| compound | symmetry | theory | result |
|---|---|---|---|
| Ge7Si5 | R3, No. 146 | r2SCAN | unit-cell volume (hexagonal axes, Z = 3) 775.9 Å³ |
| lithium barium fluoride | P6_3/mmc, No. 194 | r2SCAN | unit-cell volume (20 atoms) 253.0 Å³ |
| Cs15NaPd8I16Cl32 | C2 | HSEsol | unit-cell volume 4704 Å³; number of formula units Z 2 |
| Sc2RhAl3 | P63/mmc | r2SCAN | unit-cell volume (12 atoms) 205.6 Å³ |
| ordered Sc0.5Ga0.5N | R-3m, No. 166 | PBEsol | unit-cell volume (hexagonal axes) 123.6 Å³; number of atoms in the cell 12; volume per atom 10.30 Å³ |
| CoFe | C2/c, No. 15 | MEAM (force field) | unit-cell volume 92.45 Å³; number of atoms in the cell 8 |
| W8Hg | I4/mmm, No. 139 | r2SCAN | unit-cell volume 294.8 Å³; number of formula units Z 2 |
| dihafnium sulfide | P6_3/mmc, No. 194 | PBEsol | unit-cell volume (Z = 2) 113.1 Å³ |